Simulation summary

- HfZrO4 (Pc), La on Zr's site next to Sc on Hf's site, an ordered alloy: HSE06 (remark: the host may rearrange around La_Zr–Sc_Hf(+1)) transition level above valence band (+1/0) 0.66 eV, transition level below conduction band (+1/0) 4.92 eV
- cubic perovskite TiSrO₃, Hf(Sr) center: DD-RSH-CAM (remark: further charges may be stable; The perfect crystal gains by a distortion that a defect or a carrier set off in another calculation, so it is probably unstable at 0 K, and these numbers are for the undistorted form) transition level above valence band (+2/+1) 3.70 eV
- amorphous silicon-nitrogen (42.9 at.% Si and 57.1 at.% N), vanadium on the Si site, mean over sites: HSE06 (remark: this method failed its lab check in oxides; a learned potential made the glass; the carrier often lies away from the defect) transition level above valence band (-1/-2) 3.36 eV, transition level below conduction band (-1/-2) 0.84 eV
- amorphous Zn–Sn–O (20 at.% Zn, 20 at.% Sn and 60 at.% O), V(O) center, mean over sites: HSE06 (remark: this method failed its lab check; a learned potential made the glass; only 3 of 6 sites gave a value; often metastable) transition level above valence band (0/-2) 3.37 eV, transition level below conduction band (0/-2) -0.85 eV
- cubic In₂O₃, Sn(In)-C(O) complex: PBE0 (remark: C_O–Sn_In(+7) has rearranged away from the named sites; C_O–Sn_In(+7) may not be converged; C_O–Sn_In(+5) may not be converged) transition level above valence band (+7/+5) 0.92 eV
- ZrCa₂O₄ (Pbam), V(Ca) center: r2SCAN with HSE06 band edges (remark: further charges may be stable) transition level above valence band (-1/-2) 1.20 eV, transition level below conduction band (-1/-2) 4.27 eV
- SmBO3 (P-1), Mg on Sm's site, site 2i at 0.06 0.35 0.27: DD-RSH-CAM (remark: further charges may be stable; 4f levels left out) transition level above valence band (0/-1) 2.34 eV, transition level below conduction band (0/-1) 6.47 eV
- Zn₂TeSe (Cm), Ni(Zn) center, site 2a at 0.24 0 0.75: HSE06 transition level above valence band (0/-1) 1.15 eV, transition level below conduction band (0/-1) 0.95 eV
- AgInTeS (Cc), Sn on In's site: DD-RSH-CAM transition level above valence band (+1/0) 1.36 eV, transition level below conduction band (+1/0) 0.08 eV, transition level above valence band (0/-1) 1.39 eV, transition level below conduction band (0/-1) 0.05 eV
- Ca₂SrTe₃ (Immm), Ni(Ca) center: r2SCAN+rVV10 with HSE06 band edges transition level above valence band (+1/0) 0.00 eV, transition level below conduction band (+1/0) 2.33 eV, transition level above valence band (0/-1) 1.09 eV, transition level below conduction band (0/-1) 1.24 eV, transition level above valence band (-1/-2) 2.16 eV, transition level below conduction band (-1/-2) 0.17 eV
- Li₂O₂ (P6̄2m), F(O) center, site 4h at 1/3 2/3 0.19: DD-RSH-CAM (remark: further charges may be stable) transition level above valence band (0/-1) 2.39 eV, transition level below conduction band (0/-1) 4.92 eV
- RbBe2P3O10 (C2/c), Ga on Be's site: r2SCAN with HSE06 band edges transition level above valence band (+1/-1) 5.08 eV, transition level below conduction band (+1/-1) 2.52 eV
- rutile SnO₂ (P4₂/mnm), V(Sn)-Nb(Sn) complex: HSE06 (remark: Nb_Sn–v_Sn can rearrange into a lower defect) transition level above valence band (-2/-3) 2.20 eV, transition level below conduction band (-2/-3) 0.64 eV
- InGa2Te3 (C2/m), F on Te's site, site 4i at 0.47 0 0.68: r2SCAN+rVV10 with HSE06 band edges (remark: further charges may be stable) transition level above valence band (+1/-1) 0.57 eV, transition level below conduction band (+1/-1) 1.04 eV
- amorphous Zr–Al–O (18.2 at.% Zr, 18.2 at.% Al and 63.6 at.% O), Nb(Zr) center, mean over sites: r2SCAN (remark: the same calculation in HSE06 failed its lab check; a learned potential made the glass) transition level above valence band (+1/0) 3.00 eV, transition level above valence band (0/-1) 3.68 eV
- baddeleyite (ZrO₂), Ta(Zr)-Si(Zr) complex: r2SCAN transition level above valence band (+2/+1) -0.04 eV, transition level above valence band (+1/-1) 3.99 eV
- ferroelectric orthorhombic HfO₂, Siᵢ center: r2SCAN with HSE06 band edges transition level above valence band (-2/-4) 5.03 eV, transition level below conduction band (-2/-4) 1.05 eV
- Ga₂SrO₄ (P2₁/c), Ga(Sr) center, site 4e at 0.22 0.61 0.23: HSE06 transition level above valence band (+1/0) 2.73 eV, transition level below conduction band (+1/0) 1.84 eV, transition level above valence band (0/-1) 3.09 eV, transition level below conduction band (0/-1) 1.48 eV
- Ca₂NF (Fd3̄m), V(N) center: r2SCAN with HSE06 band edges transition level above valence band (+3/+2) 0.16 eV, transition level below conduction band (+3/+2) 2.84 eV, transition level above valence band (+2/+1) 1.41 eV, transition level below conduction band (+2/+1) 1.59 eV
- amorphous Zr–Si–O (16.7 at.% Zr, 16.7 at.% Si and 66.7 at.% O), Ta(Zr) center, mean over sites: HSE06 (remark: this method failed its lab check; a learned potential made the glass) transition level above valence band (+1/0) 4.47 eV, transition level below conduction band (+1/0) 1.10 eV, transition level above valence band (0/-1) 5.00 eV, transition level below conduction band (0/-1) 0.57 eV
- CdLi₂SiS₄ (Pmn2₁), N(S) center, site 2a at 0 0.69 0.34: r2SCAN with HSE06 band edges (remark: further charges may be stable) transition level above valence band (+2/0) 0.47 eV, transition level below conduction band (+2/0) 3.39 eV, transition level above valence band (0/-1) 1.27 eV, transition level below conduction band (0/-1) 2.60 eV
- In₂C₃N₆ (R3̄c), P(N) center: HSE06 (remark: further charges may be stable) transition level above valence band (+4/+2) 1.00 eV, transition level below conduction band (+4/+2) 2.37 eV, transition level above valence band (+2/0) 1.03 eV, transition level below conduction band (+2/0) 2.34 eV
- InBi₃Te₆ (R3m), V(Bi) center, site 3a at 0 0 0.1: r2SCAN+rVV10 with HSE06 band edges (remark: further charges may be stable) transition level above valence band (+1/-3) 0.26 eV, transition level below conduction band (+1/-3) 0.23 eV
- Cu2MgSiSe3S (Cm), Se vacancy, site 2a at 0.64 0 0.23: r2SCAN with HSE06 band edges transition level above valence band (+2/0) 0.49 eV, transition level below conduction band (+2/0) 1.72 eV, transition level above valence band (0/-1) 1.62 eV, transition level below conduction band (0/-1) 0.60 eV, transition level above valence band (-1/-2) 1.89 eV, transition level below conduction band (-1/-2) 0.32 eV
- InGaZnO4 (P2/m), Ga on Zn's site next to a vacancy of O, an ordered alloy: PBE0 transition level above valence band (+3/+1) 2.57 eV
- SnCaSr (Pnma), Snᵢ center: r2SCAN with HSE06 band edges transition level above valence band (+2/+1) 0.02 eV, transition level below conduction band (+2/+1) 0.65 eV, transition level above valence band (+1/0) 0.40 eV, transition level below conduction band (+1/0) 0.27 eV, transition level above valence band (0/-1) 0.58 eV, transition level below conduction band (0/-1) 0.09 eV
- Bi₂P₄O₁₃ (C2/c), F(O) center, site 8f at 0.11 0.49 0.39: HSE06 (remark: further charges may be stable) transition level above valence band (+1/-1) 4.23 eV, transition level below conduction band (+1/-1) 2.11 eV
- InAgGeTe₄ (I4̄), Hᵢ center: HSE06 transition level above valence band (+1/-1) 0.94 eV, transition level below conduction band (+1/-1) 0.41 eV
- K2NiF4-type Ca₂SiO₄, P(Si) center: DD-RSH-CAM transition level above valence band (+1/-1) 6.05 eV, transition level below conduction band (+1/-1) 1.88 eV
- Al₃GaAs₄ (P4̄3m), V(As) center: HSE06 transition level above valence band (+3/+1) 0.34 eV, transition level below conduction band (+3/+1) 1.56 eV, transition level above valence band (+1/-1) 1.10 eV, transition level below conduction band (+1/-1) 0.80 eV
- M'-YTaO4 (P2/c), interstitial Ta: DD-RSH-CAM transition level above valence band (+5/+4) 3.36 eV, transition level below conduction band (+5/+4) 3.57 eV, transition level above valence band (+4/+3) 3.87 eV, transition level below conduction band (+4/+3) 3.06 eV, transition level above valence band (+3/+2) 3.97 eV, transition level below conduction band (+3/+2) 2.96 eV
- Ba3Sn2O7 (I4/mmm), K on Ba's site, site 4e at 0 0 0.19: HSE06 (remark: further charges may be stable) transition level above valence band (+1/0) 0.37 eV, transition level below conduction band (+1/0) 3.17 eV, transition level above valence band (0/-1) 0.51 eV, transition level below conduction band (0/-1) 3.03 eV